Calculated properties

Q: What does r²SCAN give for Mg2Ir2Ge (space group C2/c)?
A: The imaginary dielectric function ε_2 (interband only) at 3 eV is 13 and the imaginary dielectric function ε_2 (interband only) at 5 eV is 7.6.

Q: What does r²SCAN give for MgRhCuGa (space group Pmmm)?
A: The imaginary dielectric function ε_2 (interband only) at 0.5 eV is 37, the imaginary dielectric function ε_2 (interband only) at 0.75 eV is 25, the imaginary dielectric function ε_2 (interband only) at 1 eV is 22, the imaginary dielectric function ε_2 (interband only) at 1.25 eV is 14, the imaginary dielectric function ε_2 (interband only) at 1.5 eV is 8.8 and the imaginary dielectric function ε_2 (interband only) at 2 eV is 6.3.

Task: estimate the r²SCAN result for ZnIn5 (space group C2/m).
Answer: imaginary dielectric function ε_2 (interband only) at 0.5 eV 109, imaginary dielectric function ε_2 (interband only) at 0.75 eV 57, imaginary dielectric function ε_2 (interband only) at 1 eV 45, imaginary dielectric function ε_2 (interband only) at 1.25 eV 31, imaginary dielectric function ε_2 (interband only) at 1.5 eV 23 and imaginary dielectric function ε_2 (interband only) at 2 eV 14

Q: What does r²SCAN give for MgZrPdAg (space group F-43m)?
A: The imaginary dielectric function ε_2 (interband only) at 3 eV is 10 and the imaginary dielectric function ε_2 (interband only) at 5 eV is 8.7.

Task: estimate the r²SCAN result for Rh2GeBi (space group Pmc21).
Answer: imaginary dielectric function ε_2 (interband only) at 3 eV 16 and imaginary dielectric function ε_2 (interband only) at 5 eV 12

Q: What does r²SCAN give for Zr2CuAs (space group Amm2)?
A: The imaginary dielectric function ε_2 (interband only) at 3 eV is 14 and the imaginary dielectric function ε_2 (interband only) at 5 eV is 10.

Task: estimate the r²SCAN result for MgCu5Zn2 (space group P4/mmm).
Answer: imaginary dielectric function ε_2 (interband only) at 0.5 eV 36, imaginary dielectric function ε_2 (interband only) at 0.75 eV 11, imaginary dielectric function ε_2 (interband only) at 1 eV 4.7, imaginary dielectric function ε_2 (interband only) at 1.25 eV 2.6, imaginary dielectric function ε_2 (interband only) at 1.5 eV 1.7 and imaginary dielectric function ε_2 (interband only) at 2 eV 1.4

Task: estimate the r²SCAN result for Ca3Ir2C (space group C2/c).
Answer: imaginary dielectric function ε_2 (interband only) at 3 eV 9.5 and imaginary dielectric function ε_2 (interband only) at 5 eV 5.9

Q: What does r²SCAN give for Hf2Ni7 (space group C2/m)?
A: The imaginary dielectric function ε_2 (interband only) at 0.5 eV is 92, the imaginary dielectric function ε_2 (interband only) at 0.75 eV is 60, the imaginary dielectric function ε_2 (interband only) at 1 eV is 47, the imaginary dielectric function ε_2 (interband only) at 1.25 eV is 40, the imaginary dielectric function ε_2 (interband only) at 1.5 eV is 33 and the imaginary dielectric function ε_2 (interband only) at 2 eV is 24.

Task: estimate the r²SCAN result for YScAsSe (space group R3m).
Answer: imaginary dielectric function ε_2 (interband only) at 3 eV 7.9 and imaginary dielectric function ε_2 (interband only) at 5 eV 8.3

Q: What does r²SCAN give for MnPt5Ga (space group P4/mmm)?
A: The imaginary dielectric function ε_2 (interband only) at 3 eV is 17 and the imaginary dielectric function ε_2 (interband only) at 5 eV is 5.9.

Task: estimate the r2SCAN+rVV10 result for Tl2Te2Se3 (space group C2/m).
Answer: imaginary dielectric function ε_2 (interband only) at 0.5 eV 12, imaginary dielectric function ε_2 (interband only) at 0.75 eV 3.7, imaginary dielectric function ε_2 (interband only) at 1 eV 2.4, imaginary dielectric function ε_2 (interband only) at 1.25 eV 2.9, imaginary dielectric function ε_2 (interband only) at 1.5 eV 5.6 and imaginary dielectric function ε_2 (interband only) at 2 eV 7.9

Task: estimate the r²SCAN result for Nb2Fe3Ir (space group P63/mmc).
Answer: imaginary dielectric function ε_2 (interband only) at 3 eV 21 and imaginary dielectric function ε_2 (interband only) at 5 eV 10

Q: What does r²SCAN give for Pd9In2Sn (space group P4/mmm)?
A: The imaginary dielectric function ε_2 (interband only) at 3 eV is 11 and the imaginary dielectric function ε_2 (interband only) at 5 eV is 5.1.

Task: estimate the r²SCAN result for Cu2Au4Zn (space group I4/mmm).
Answer: imaginary dielectric function ε_2 (interband only) at 0.5 eV 51, imaginary dielectric function ε_2 (interband only) at 0.75 eV 51, imaginary dielectric function ε_2 (interband only) at 1 eV 34, imaginary dielectric function ε_2 (interband only) at 1.25 eV 18, imaginary dielectric function ε_2 (interband only) at 1.5 eV 12 and imaginary dielectric function ε_2 (interband only) at 2 eV 8.5

Task: estimate the r²SCAN result for Ni6AlGe (space group P4/mmm).
Answer: imaginary dielectric function ε_2 (interband only) at 0.5 eV 35, imaginary dielectric function ε_2 (interband only) at 0.75 eV 57, imaginary dielectric function ε_2 (interband only) at 1 eV 75, imaginary dielectric function ε_2 (interband only) at 1.25 eV 67, imaginary dielectric function ε_2 (interband only) at 1.5 eV 49 and imaginary dielectric function ε_2 (interband only) at 2 eV 26

Task: estimate the r²SCAN result for MgCu3Al2 (space group P4/mmm).
Answer: imaginary dielectric function ε_2 (interband only) at 0.5 eV 46, imaginary dielectric function ε_2 (interband only) at 0.75 eV 20, imaginary dielectric function ε_2 (interband only) at 1 eV 26, imaginary dielectric function ε_2 (interband only) at 1.25 eV 37, imaginary dielectric function ε_2 (interband only) at 1.5 eV 38 and imaginary dielectric function ε_2 (interband only) at 2 eV 32

Task: estimate the r²SCAN result for Mg3Ag4In2Ga2 (space group P-3m1).
Answer: imaginary dielectric function ε_2 (interband only) at 0.5 eV 104, imaginary dielectric function ε_2 (interband only) at 0.75 eV 63, imaginary dielectric function ε_2 (interband only) at 1 eV 45, imaginary dielectric function ε_2 (interband only) at 1.25 eV 30, imaginary dielectric function ε_2 (interband only) at 1.5 eV 18 and imaginary dielectric function ε_2 (interband only) at 2 eV 14

Q: What does r²SCAN give for Mo3NiPtN (space group P213)?
A: The imaginary dielectric function ε_2 (interband only) at 3 eV is 23 and the imaginary dielectric function ε_2 (interband only) at 5 eV is 11.

Task: estimate the r²SCAN result for CaGaAl (space group P63mc).
Answer: imaginary dielectric function ε_2 (interband only) at 3 eV 16 and imaginary dielectric function ε_2 (interband only) at 5 eV 4.8

Task: estimate the r²SCAN result for BaMgCu (space group I4/mmm).
Answer: imaginary dielectric function ε_2 (interband only) at 3 eV 5.0 and imaginary dielectric function ε_2 (interband only) at 5 eV 2.5

Q: What does r²SCAN give for Zr2CN (space group C2/c)?
A: The imaginary dielectric function ε_2 (interband only) at 0.5 eV is 30, the imaginary dielectric function ε_2 (interband only) at 0.75 eV is 14, the imaginary dielectric function ε_2 (interband only) at 1 eV is 4.7, the imaginary dielectric function ε_2 (interband only) at 1.25 eV is 2.3, the imaginary dielectric function ε_2 (interband only) at 1.5 eV is 3.2 and the imaginary dielectric function ε_2 (interband only) at 2 eV is 3.1.

Q: What does r²SCAN give for PtSi2 (space group Cmce)?
A: The imaginary dielectric function ε_2 (interband only) at 3 eV is 18 and the imaginary dielectric function ε_2 (interband only) at 5 eV is 11.

Q: What does r²SCAN give for Zr2TiAuN (space group P4/mmm)?
A: The imaginary dielectric function ε_2 (interband only) at 0.5 eV is 24, the imaginary dielectric function ε_2 (interband only) at 0.75 eV is 29, the imaginary dielectric function ε_2 (interband only) at 1 eV is 27, the imaginary dielectric function ε_2 (interband only) at 1.25 eV is 26, the imaginary dielectric function ε_2 (interband only) at 1.5 eV is 29 and the imaginary dielectric function ε_2 (interband only) at 2 eV is 21.

Q: What does r²SCAN give for La2RhSi2 (space group C2/m)?
A: The imaginary dielectric function ε_2 (interband only) at 3 eV is 13 and the imaginary dielectric function ε_2 (interband only) at 5 eV is 8.7.

Task: estimate the r²SCAN result for MnPdPt2 (space group I4/mmm).
Answer: imaginary dielectric function ε_2 (interband only) at 3 eV 14 and imaginary dielectric function ε_2 (interband only) at 5 eV 4.8

Q: What does r²SCAN give for ScZr2Zn6 (space group P6/mmm)?
A: The imaginary dielectric function ε_2 (interband only) at 0.5 eV is 61, the imaginary dielectric function ε_2 (interband only) at 0.75 eV is 25, the imaginary dielectric function ε_2 (interband only) at 1 eV is 24, the imaginary dielectric function ε_2 (interband only) at 1.25 eV is 22, the imaginary dielectric function ε_2 (interband only) at 1.5 eV is 21 and the imaginary dielectric function ε_2 (interband only) at 2 eV is 13.

Q: What does r²SCAN give for PtZnAl (space group Cmcm)?
A: The imaginary dielectric function ε_2 (interband only) at 0.5 eV is 54, the imaginary dielectric function ε_2 (interband only) at 0.75 eV is 30, the imaginary dielectric function ε_2 (interband only) at 1 eV is 17, the imaginary dielectric function ε_2 (interband only) at 1.25 eV is 12, the imaginary dielectric function ε_2 (interband only) at 1.5 eV is 7.5 and the imaginary dielectric function ε_2 (interband only) at 2 eV is 5.6.

Task: estimate the r²SCAN result for lanthanum trialuminide (space group Cmcm).
Answer: imaginary dielectric function ε_2 (interband only) at 0.5 eV 61, imaginary dielectric function ε_2 (interband only) at 0.75 eV 51, imaginary dielectric function ε_2 (interband only) at 1 eV 46, imaginary dielectric function ε_2 (interband only) at 1.25 eV 39, imaginary dielectric function ε_2 (interband only) at 1.5 eV 33 and imaginary dielectric function ε_2 (interband only) at 2 eV 28

Q: What does r2SCAN+rVV10 give for SnBi3 (space group Pmmn)?
A: The imaginary dielectric function ε_2 (interband only) at 3 eV is 6.2 and the imaginary dielectric function ε_2 (interband only) at 5 eV is 3.0.

Task: estimate the r²SCAN result for SrPd5Bi2 (space group Immm).
Answer: imaginary dielectric function ε_2 (interband only) at 3 eV 8.4 and imaginary dielectric function ε_2 (interband only) at 5 eV 6.5

Q: What does r²SCAN give for Au2NiAl (space group P4/mmm)?
A: The imaginary dielectric function ε_2 (interband only) at 0.5 eV is 21, the imaginary dielectric function ε_2 (interband only) at 0.75 eV is 23, the imaginary dielectric function ε_2 (interband only) at 1 eV is 38, the imaginary dielectric function ε_2 (interband only) at 1.25 eV is 26, the imaginary dielectric function ε_2 (interband only) at 1.5 eV is 16 and the imaginary dielectric function ε_2 (interband only) at 2 eV is 20.